Simulation summary

Calculations on C3H7ClFN (P21/c) with r²SCAN+rVV10 yield a unit cell volume (Z = 4) of 459.2 Å³.

Calculations on orthorhombic NdGaO3 with r²SCAN0 yield a unit cell volume (Z = 4) of 227.0 Å³.

With r²SCAN+rVV10, we obtain for CuCdZnTe3 (Cm, No. 8) a unit cell volume of 344.5 Å³ and a number of atoms in the cell of 12.

With SevenNet-l3i5 (machine-learned potential), we obtain for FePtPd2 (P3m1) a unit cell volume (Z = 1) of 58.50 Å³.

Calculations on ZnRh2In (Fm-3m, No. 225) with r²SCAN+SOC yield a unit cell volume of 238.4 Å³ and a number of formula units Z of 4.

Calculations on Ge13C3 (Cm, No. 8) with GFN1-xTB (tight binding) (remark: doubtful: it relaxed to a cell whose proportions differ from the given one's by over 8%) yield a unit cell volume (Z = 2) of 637.6 Å³ and a volume per atom of 19.92 Å³.

Calculations on Y4AgGa12 (Im-3m, No. 229) with DFT-r2SCAN yield a unit cell volume of 645.3 Å³ and a number of formula units Z of 2.

Calculations on FePd2Au (R-3m, No. 166) with DFT (LDA) yield a unit cell volume (hexagonal axes) of 170.2 Å³ and a number of atoms in the cell of 12.

With DFT-r2SCAN, we obtain for HfTi3Co2Au2 (Cm, No. 8) a unit cell volume of 506.2 Å³ and a number of atoms in the cell of 32.

With r²SCAN+U, we obtain for Cd5Mn2O8 (Immm) a unit cell volume of 388.5 Å³ and a number of formula units Z of 2.

Calculations on La8RhIr5 (I-4, No. 82) with DFT-r2SCAN yield a unit cell volume (Z = 2) of 726.6 Å³ and a volume per atom of 25.95 Å³.

With DFT-r2SCAN, we obtain for Pd8Al2Ge (Immm, No. 71) a unit cell volume (22 atoms) of 327.6 Å³ and a volume per atom of 14.89 Å³.

Calculations on MgLi2SiS2Se2 (C2, No. 5) with DFT-HSE06 yield a unit cell volume (Z = 2) of 344.9 Å³.

With DFT-PBEsol, we obtain for CaHOF (Pmn21, No. 31) a unit cell volume (Z = 2) of 95.36 Å³.

With DFT (LDA), we obtain for fcc In a unit cell volume (4 atoms) of 98.27 Å³.

With DFT-r2SCAN, we obtain for CaIrP (P213, No. 198) a unit cell volume of 236.4 Å³ and a number of formula units Z of 4.